Calculated properties

With r2SCAN meta-GGA, we obtain for Pd3 Pt2 Ru1 Si3 (Amm2) a cell volume (18 atoms) of 257.8 Å³.
With r²SCAN+rVV10, we obtain for Mo3 S2 Ta3 (Amm2) a cell volume (16 atoms) of 268.2 Å³.
With r²SCAN+D3(BJ), we obtain for Ga2 In1 Se1 Te2 (Cm) a cell volume of 736.0 Å³ and a number of atoms in the cell of 24.
With HSE06 hybrid DFT, we obtain for Fe1 Si1 Y1 (Pnma) a cell volume (Z = 4) of 196.1 Å³.
Calculations on Cd1 Ge1 Li2 Se4 (I$\bar{4}$2m) with r2SCAN meta-GGA yield a cell volume of 392.5 Å³ and a number of formula units Z of 2.
Calculations on indium monotelluride (Fm$\bar{3}$m) with PBE+D3(BJ) yield a cell volume of 234.3 Å³ and a number of formula units Z of 4.
With DFT (PBE), we obtain for Ge1 O8 Si2 Sn1 (P1) a cell volume of 196.8 Å³, a number of formula units Z of 1 and a volume per atom of 16.40 Å³.
With DFT (PBEsol), we obtain for Ba2 Cu2 F2 P1 Sb1 (P4mm) a cell volume of 165.0 Å³, a number of formula units Z of 1 and a volume per atom of 20.62 Å³.